r2SCAN+rVV10 with HSE06 band edges predicts that interstitial selenium (Seᵢ) in ordered W₀.₈₇₅Mo₀.₁₂₅Se₂ in P-6m2, No. 187 (in the growth that favours it most) (remark: further charges may be stable) has a midgap formation energy of 3.77 eV.

r2SCAN+rVV10 predicts that TlBa₃Br₇ in Cmcm, No. 63 has an energy above the convex hull of 89 meV atom⁻¹, a cohesive energy of 3.94 eV/atom, a mass per unit volume of 4.39 g/cc and a spin-orbit-corrected formation energy per atom of -2.157 eV/atom.

r2SCAN predicts that RbBa₂AcF₈ in I-4m2, No. 119 has an energy above the convex hull of 11 meV atom⁻¹, a cohesive energy of 5.38 eV/atom, a mass per unit volume of 5.21 g/cc and a spin-orbit-corrected formation energy per atom of -4.096 eV/atom.

r2SCAN predicts that Zr₂RhAl in Amm2, No. 38 has a density of electronic states at ε_F of 0.70 per eV per atom.

r2SCAN gives a (101)-oriented MgNiAs surface in Pnma, No. 62 (no spin) a work function Φ of 3.69 eV.

r2SCAN+U gives MnGaMoO₆ in P4₂nm, No. 102 a nearest-neighbour Mn–O distance of 1.90 Å, a nearest-neighbour Mo–O distance of 1.94 Å and a nearest-neighbour Ga–O distance of 1.96 Å.

r2SCAN-L predicts that ordered RhIn₀.₂Al₀.₈ in P4/mmm, No. 123 has a DOS within ~0.2 eV of E_F of 0.280 states/eV per atom.

r2SCAN+U gives AcV₃(BO₃)₄ in R3, No. 146 a size of the spin moment per vanadium atom with spin-orbit interaction included of 1.52 μ_B and a total m_s (with SOC) of 6.00 μB per formula unit.

r2SCAN+U predicts that MgV₅O₁₂ in P1, No. 1 has a depth of the other spin channel's band edge below the valence band maximum of 2.53 eV and an opposite-spin conduction band edge above the CBM of 0.19 eV.

In the lab, unstrained AlN (P63mc) shows a refractive index of 2.15 (at 413.3 nm). G0W0+BSE predicts that 3C-aluminium nitride (+4.5% uniaxial strain along [001]) has a RI at 589 nm (incl. excitons) of 2.192.

HSE06 gives SbSeO in I4/mmm, No. 139 (on the lattice of SbSO) a DOS within ~0.2 eV of E_F of 0.056 states/eV per atom.

r2SCAN+U predicts that K₂Cr₃Cl₂F₆ in P2₁/c, No. 14 has a Néel transition temperature of 24 K, a MFA critical temperature T_c of 53 K, a θ_CW of -49 K, a magnon energy bandwidth of 9.9 meV, a spin-wave velocity v_sw (maximum) of 3.0 km/s and a lowest magnon propagation speed of 0.87 km/s.

r2SCAN+rVV10 predicts that TlHg₂InCl₄ in P1, No. 1 has a Tl-site V_zz of -12.4 ×10²¹ V/m², an EFG asymmetry (Tl) of 0.62, an In-site V_zz of 5.61 ×10²¹ V/m², an EFG asymmetry (In) of 0.65, a size of the In NMR quadrupolar coupling C_Q of 105 MHz and a highest nuclear quadrupole resonance frequency of indium of 16.8 MHz.

r2SCAN+U predicts that TlBa₂PuF₈ in I-4m2, No. 119 has a size of the spin moment per plutonium atom with spin-orbit interaction included of 4.34 μ_B and a total m_s (with SOC) of 4.85 μB per formula unit.

r2SCAN predicts that Ta₄CuGe in P4/mcc, No. 124 has a tantalum 5d density of states at the Fermi energy per eV per tantalum atom of 0.97, a copper 3d density of states at the Fermi energy per eV per copper atom of 0.27, a germanium 4s density of states at the Fermi energy per eV per germanium atom of 0.019 and a germanium 4p density of states at the Fermi energy per eV per germanium atom of 0.075.

r2SCAN gives TiNbAs in Pnma, No. 62 a Ti-site V_zz of -1.70 ×10²¹ V/m², an EFG asymmetry (Ti) of 0.96, a size of the Ti NMR quadrupolar coupling C_Q of 10.1 MHz, a highest nuclear quadrupole resonance frequency of titanium of 1.95 MHz, a Nb-site V_zz of -4.71 ×10²¹ V/m² and an EFG asymmetry (Nb) of 0.73.

r2SCAN gives Ga₁₃C₂ in R-3m, No. 166 an atomic volume of 19.4 A^3/atom.

r2SCAN gives NbMnPd₆ in P4/mmm, No. 123 a Wulff shape elongation of 1, a flatness of the Wulff construction of 1.13, a weighted surface energy of the Wulff shape of 1.848 J m⁻², a formation energy of a 5-nanometer particle of -0.231 eV/atom and a sphericity of the Wulff shape of 0.95.

r2SCAN predicts that Pt₂SnSb in Pmma, No. 51 has a bare conduction-electron plasma energy E_p of 6.16 eV, a lowest bare plasma energy over all polarisations of 5.82 eV, an energy of the lowest plasmon mode of 15.55 eV, a −ε_1/ε_2 at 633 nm of 0.69, an opaque-surface solar absorptance α_sol of 32 % and a fraction of daylight transmitted by a 10-nm-thick film of 28 %.

r2SCAN gives SrPd6Ga4 in P-6m2 a G of 46.6 GPa, a Young modulus of 125 GPa, a Poisson's coefficient ν of 0.34, a mass per unit volume of 9.09 g/cc, a K of 129 GPa and an elastic anisotropy (universal index) of 0.11.

HSE06 predicts that the (110) surface of GaAl3P4 in P-43m (ending in Al2P2 over GaAlP2, from the bulk band edges) has a surface IP of 6.07 eV.

HSE06 gives Fr3MnBr5 in I4/mcm a maximum magnitude of the atomic-sphere moment μ(Mn) of 4.41 μ_B.

HSE06 gives Rb₂CaZn₂O₄ in C2/m, No. 12 a calculated E_g^dir of 3.59 eV and a calculated band-gap energy (incl. SOC) of 3.58 eV.

HSE06 gives p-type conduction in CsK₂Ho(PO₄)₂ in P-3m1, No. 164 (remark: The holes are so heavy that they may hop rather than move in bands, which the calculation assumes) a Seebeck coefficient α for a doping density of 1e+18/cm³ at 300 K of 793 μV K⁻¹, a Seebeck coefficient α for a doping density of 1e+19/cm³ at 300 K of 594 μV K⁻¹, a Seebeck coefficient α for a doping density of 1e+20/cm³ at 300 K of 396 μV K⁻¹ and a Seebeck coefficient α for a doping density of 1e+21/cm³ at 300 K of 201 μV K⁻¹.